DFT results

- V3Al2B2 (space group Cmmm): r2SCAN largest atomic moment 2.19 μB, magnetisation 0.00 T, size of the spin polarisation at Fermi level 0.00 %, lead of parallel spins over the best other order -104 meV per magnetic atom
- HfTi₃N₄ (space group Pm3̄m, no. 221): r2SCAN root-mean-square Fermi velocity 7.18 10⁵ m/s, plasma frequency along a 7.35 eV, plasma frequency along b 7.35 eV, plasma frequency along c 7.35 eV
- Ca₂Al₂Sn₂O₉ (space group Pbcn, no. 60), La-for-Ca substitution (La_Ca): HSE06 (remark: further charges may be stable) transition level above valence band (+1/0) 4.78 eV, transition level below conduction band (+1/0) 0.06 eV
- Ti₄ZnC₃ (space group P6₃/mmc, no. 194): r2SCAN field gradient Vzz (Zn) -10.2 ×10²¹ V/m², field gradient's asymmetry (Zn) 0.00, quadrupole coupling size (Zn) 30.2 MHz, highest NQR line (Zn) 9.05 MHz
- Ba₂AuIn (space group P4/mmm, no. 123): r2SCAN mean Bader basin volume (Ba) 29.3 Å³, mean Bader basin volume (Au) 37.2 Å³, mean Bader basin volume (In) 44.5 Å³
- Ca₄CeN₄ (space group C2/m, no. 12), T/K = 600: r2SCAN median free path (heat carriers) 12 nm, median speed (heat carriers) 3.3 km/s, median lifetime (heat carriers) 3.2 ps
- Mg8Pd2Zn (space group Cm): r2SCAN mean Bader basin volume (Mg) 7.9 Å³, mean Bader basin volume (Pd) 50.5 Å³, mean Bader basin volume (Zn) 45.1 Å³
- orthorhombic Zr₂WO₄(PO₄)₂, Al-for-Zr substitution (Al_Zr): HSE06 (remark: further charges may be stable) transition level above valence band (0/-1) 1.00 eV, transition level below conduction band (0/-1) 4.27 eV